Ta3Pd3Te14 (P21/m) / r2SCAN+rVV10 / G-modulus 18 GPa / Young's modulus 46 GPa